Calculated properties

Cu$_{10}$Sn$_{3}$ with 1 of 6 Sn atoms replaced by Zn was studied in DFT-r2SCAN, where its relative formation volume ΔV$_{f}$/V$_{elements}$ equals -7.36 %, its formation enthalpy equals -0.00525 eV/atom and its signed distance to the convex hull of competing phases (negative if stable) equals 0.023 eV/atom.
Ta$_{2}$CoAl$_{3}$ (space group R-3m) (-0.5% [11-20] uniaxial strain) was studied in PBEsol+DMFT, where its Sommerfeld coefficient γ equals 13.944 mJ/(mol K²).
Within r2SCAN+rVV10, Ni2Se (space group Cmcm) is found to have an energy above the convex hull of 64 meV atom⁻¹, a cohesion energy of 4.36 eV per atom, a density of states at the Fermi level of 0.68 per eV per atom, a band-structure Sommerfeld coefficient γ$_{band}$ of 4.80 mJ/(mol K²) and a crystallographic density D$_{x}$ of 7.08 g/cm^3.
CaMn$_{6}$As$_{4}$ (space group P-6m2) was studied in DFT-r2SCAN, where its energy above the convex hull equals 92 meV atom⁻¹, its cohesion energy equals 3.52 eV per atom, its density of states at the Fermi level equals 0.10 per eV per atom, its band-structure Sommerfeld coefficient γ$_{band}$ equals 2.5 mJ/(mol K²) and its crystallographic density D$_{x}$ equals 5.85 g/cm^3.
Within PBEsol+DMFT, NbMoPtAl$_{5}$ (space group Pmm2) is found to have a Sommerfeld coefficient γ of 7.568 mJ/(mol K²).
Within DFT-r2SCAN, Ca$_{2}$LaCu$_{2}$Al$_{7}$ (space group R-3m) is found to have an energy above the convex hull of 7 meV atom⁻¹, a cohesion energy of 3.84 eV per atom, a density of states at the Fermi level of 0.38 per eV per atom, a band-structure Sommerfeld coefficient γ$_{band}$ of 10.7 mJ/(mol K²) and a crystallographic density D$_{x}$ of 3.83 g/cm^3.
Co$_{2}$Si$_{3}$ (space group P-3m1) was studied in PBEsol+DMFT, where its Sommerfeld coefficient γ equals 4.580 mJ/(mol K²).
Within PBEsol+DMFT, YTi$_{2}$N$_{3}$ (space group I4/mmm) (P = 6 GPa) is found to have a Sommerfeld coefficient γ of 6.600 mJ/(mol K²).